Computed values

Cu2Zn2O3 (space group No. 166) by DFT (r2SCAN) => magnetic moment per formula unit 0.00 μB
ScB3S6 (space group No. 188) by r²SCAN+rVV10 => magnetic moment 0.00 μB per formula unit
Sr2TeO5 (space group No. 140) by DFT (r2SCAN) => total spin moment 0.00 μB/formula unit
tetradymite (Bi2Te2S) (space group No. 166) by r²SCAN+rVV10 => net magnetic moment 0.00 μB per formula unit
Ni15PtGe4 (space group No. 123) by DFT (r2SCAN) => net magnetic moment 4.17 μB per formula unit
AuICl (space group No. 122) by rev-vdW-DF2 => magnetic moment 0.00 μB/formula unit
Zr3GeO8 (space group No. 121) by r²SCANh => net moment per formula unit 0.00 μB
Ru3Co3Cu2 (space group No. 25) by DFT (r2SCAN) (remark: another spin order may be lower) => net magnetic moment 8.37 μB/formula unit
TiCrSe2 (space group No. 162) by DFT-PBEsol (remark: doubtful; another spin order may be lower) => magnetic moment 2.22 μB/formula unit
FeB2 (space group Pmmn) by DFT (r2SCAN) => magnetic moment 0.00 μB per formula unit
Co2InS2 (space group No. 139) by MS-PBEl (remark: another spin order may be lower) => total spin moment 1.68 μB/formula unit
PbIn2S4 (space group No. 62) by r²SCAN+rVV10 => net magnetic moment 0.00 μB per formula unit
Gd4O4(BO3)Cl (space group P21/c) by DFT (r2SCAN) => total spin moment per formula unit 0.00 μB
V2Si3C3Sn2 (space group P3m1) by rev-vdW-DF2 (remark: another spin order may be lower) => total spin moment 4.12 μB/formula unit
BaGd (space group No. 221) by DFT-PBE (remark: another spin order may be lower) => magnetic moment 7.66 μB/formula unit
PdSeS (space group No. 19) by DFT (r2SCAN) => magnetic moment 0.00 μB per formula unit
KNaSO4 (space group No. 82) by hybrid DFT (HSE06) => total magnetic moment 0.00 μB per formula unit
AgBe3S4 (space group No. 160) by r²SCAN+rVV10 (remark: the magnetic order is undecided) => net moment 0.00 μB/formula unit
Y3BeBS7 (space group No. 173) by DFT (r2SCAN) => total spin moment 0.00 μB/formula unit
pyrochlore In2Ge2O7 by r²SCAN+rVV10 => total magnetic moment 0.00 μB per formula unit
SnMnS3 (space group No. 11) by hybrid DFT (HSE06) (remark: another spin order may be lower) => total magnetic moment 3.11 μB per formula unit
In2WO6 (space group No. 150) by r²SCANh => total spin moment per formula unit 0.00 μB
SrLaMnNbO6 (space group No. 7) by r²SCAN+U => magnetic moment 0.00 μB per formula unit
Sm2Mg5Ni2Cd (space group No. 12) by DFT-PBEsol (remark: 4f moments left out) => net moment 0.00 μB per formula unit
ZnCl2 (space group R-3m) by rev-vdW-DF2 => total spin moment per formula unit 0.00 μB
Ba2YSc3O8 (space group No. 123) by DFT-PBE => net magnetic moment per formula unit 0.00 μB
CsMnBr3 (space group No. 221) by DFT (r2SCAN) => total magnetic moment per formula unit 0.00 μB
FeN2 (space group No. 58) by DFT (LDA) => net moment 0.07 μB per formula unit
LaCuSb2O7Cl (space group No. 123) by DFT (r2SCAN) (remark: another spin order may be lower) => total magnetic moment per formula unit 1.05 μB
Cs2TiBr4 (space group No. 139) by r²SCAN+U+rVV10 => total spin moment 0.00 μB per formula unit
La6NiSb2 (space group P-62m) by r²SCAN+rVV10 => total spin moment 1.03 μB per formula unit
AcCo2Si2 (space group P4/nmm) by DFT (r2SCAN) => net magnetic moment 0.00 μB/formula unit